DFT results

* niobium monoxide (Pm$\bar{3}$m, cubic): PBEsol+DMFT largest lasting moment of a d shell in the paramagnet 0.110 μB, largest instantaneous moment of a d shell 1.582 μB, mass enhancement of the quasiparticles 1.133
* BABF (P$\bar{6}$2c, hexagonal): r2SCAN mean phonon frequency (Ba) 96 cm-1, mean phonon frequency (Al) 464 cm-1, mean phonon frequency (B) 915 cm-1, mean phonon frequency (O) 530 cm-1, mean phonon frequency (F) 280 cm-1
* Pt$_{9}$Mn$_{2}$Ta (P4/mmm, tetragonal): r2SCAN shear modulus 97 GPa, Young's modulus 257 GPa
* GaIn$_{3}$La$_{8}$ (Cmc2$_{1}$, orthorhombic): r2SCAN volume 32.2 Å³ per atom
* gamma-tungsten oxide (W$_{18}$O$_{49}$): r2SCAN+U states at the Fermi level per eV per atom of its element (W 5d) 0.27, states at the Fermi level per eV per atom of its element (O 2p) 0.025
* Sr$_{3}$LuB$_{3}$O$_{9}$ (R$\bar{3}$, rhombohedral): r2SCAN shifted to the HSE06 gap refractive index at long wavelengths 1.73, electronic permittivity 2.98, refractive index at 589 nm 1.74, birefringence at long wavelengths 0.012, birefringence at 589 nm 0.012, Abbe number 63
* Sc$_{4}$Te$_{5}$S (C2/m, monoclinic), at 300 kelvin: r2SCAN+rVV10 (remark: metallic, and in good metals electrons carry most of the heat; the lattice part leaves out scattering by electrons, so may be too high) lattice thermal conductivity (a) 2.2 W/(m K), lattice thermal conductivity (b) 3.6 W/(m K), lattice thermal conductivity (c) 1.7 W/(m K)
* IrBaO$_{2}$ (Cmcm, orthorhombic), +1% biaxial strain parallel to (010): r2SCAN volume 17.5 Å³ per atom